{"formula": "Ca2CdGeO5", "sg": "Pmm2", "xc": "MACE-MPA-0 (machine-learned potential)", "conventional cell volume (Z = 1) [Å³]": 184.4}
{"formula": "SrTiO3", "sg": "P4mm", "xc": "DFT (PBEsol)", "conventional cell volume [Å³]": 59.19, "number of atoms in the cell": 5, "volume per atom [Å³]": 11.84}
{"formula": "potassium magnesium cobalt fluoride (K4MgCo3F12)", "sg": "C2, no. 5", "xc": "PBE+U", "conventional cell volume [Å³]": 552.8, "number of formula units Z": 2}
{"formula": "strontium iridium silicide (SrIr2Si2)", "sg": "I4/mmm, no. 139", "xc": "DFT (r2SCAN)", "conventional cell volume [Å³]": 178.3, "number of formula units Z": 2}
{"formula": "Ni6IrPt", "sg": "P4/mmm", "xc": "DFT (PBEsol)", "conventional cell volume [Å³]": 91.86, "number of atoms in the cell": 8}
{"formula": "SnPo", "sg": "F-43m, no. 216", "xc": "hybrid DFT (HSE06)", "conventional cell volume [Å³]": 388.5, "number of atoms in the cell": 8}
{"formula": "lanthanum manganese copper germanide (La2Mn3CuGe4)", "sg": "P-4m2, no. 115", "xc": "DFT (r2SCAN)", "conventional cell volume (10 atoms) [Å³]": 193.5}
{"formula": "G-phase Hf6Ni16Ge7", "xc": "DFT (r2SCAN)", "conventional cell volume [Å³]": 1520, "number of formula units Z": 4}
{"formula": "lithium yttrium tin telluride (LiYSnTe3)", "sg": "Imm2, no. 44", "xc": "r²SCAN+rVV10", "conventional cell volume (12 atoms) [Å³]": 359.8}
{"formula": "Cd3SSeTe", "sg": "Imm2", "xc": "DFT (r2SCAN)", "conventional cell volume (Z = 2) [Å³]": 355.4}
{"formula": "hexagonal diamond Si", "sg": "P63/mmc, no. 194", "xc": "DFT-LDA", "conventional cell volume [Å³]": 79.69, "number of atoms in the cell": 4, "volume per atom [Å³]": 19.92}
{"formula": "ordered PdSi0.25Ge0.75", "sg": "P21/m, no. 11", "xc": "DFT (PBEsol)", "conventional cell volume [Å³]": 248.1, "number of atoms in the cell": 16}
{"formula": "SrNbNO2", "sg": "P4mm, no. 99", "xc": "vdW-DF", "conventional cell volume [Å³]": 75.22, "number of atoms in the cell": 5}
{"formula": "Cd3S2Te", "sg": "I-4m2, no. 119", "xc": "DFT (PBE)", "conventional cell volume (Z = 2) [Å³]": 349.8, "volume per atom [Å³]": 29.15}
{"formula": "MnFeCo3Pt3 intermetallic", "sg": "P4mm, no. 99", "xc": "DFT (PBEsol)", "conventional cell volume (8 atoms) [Å³]": 100.8, "volume per atom [Å³]": 12.60}
{"formula": "aluminum titanium tantalum oxide (AlTiTaO6)", "sg": "P42nm, no. 102", "xc": "DFT (PBEsol)", "conventional cell volume (18 atoms) [Å³]": 185.7, "volume per atom [Å³]": 10.31}
{"formula": "ZrPdCuSn intermetallic", "sg": "F-43m, no. 216", "xc": "TM", "conventional cell volume (Z = 4) [Å³]": 271.4}
{"formula": "ordered AsSbSe1.5Te1.5", "sg": "P2/m, no. 10", "xc": "r²SCAN+D3(BJ)", "conventional cell volume [Å³]": 283.2, "number of atoms in the cell": 10, "volume per atom [Å³]": 28.32}
{"formula": "silver aluminum tin telluride (AgAl23Sn12Te12)", "sg": "P1, no. 1", "xc": "HSEsol", "conventional cell volume (48 atoms) [Å³]": 1416}
{"formula": "cadmium zinc sulfide (CdZn3S4)", "sg": "P3m1, no. 156", "xc": "WC", "conventional cell volume [Å³]": 163.9, "number of formula units Z": 1}
{"formula": "Ta5In11 intermetallic", "sg": "P4mm, no. 99", "xc": "MACE-MPA-0 (machine-learned potential)", "conventional cell volume (16 atoms) [Å³]": 332.3}
{"formula": "C30H28N2S16", "sg": "P-1", "xc": "r²SCAN+rVV10", "conventional cell volume (Z = 1) [Å³]": 921.1}
{"formula": "CoCuAgAl3 intermetallic", "sg": "I4/mmm, no. 139", "xc": "DFT (r2SCAN)", "conventional cell volume (24 atoms) [Å³]": 321.4}
{"formula": "C7H5As", "sg": "Pc, no. 7", "xc": "r²SCAN+D3(BJ)", "conventional cell volume [Å³]": 319.8, "number of formula units Z": 2, "volume per atom [Å³]": 12.30}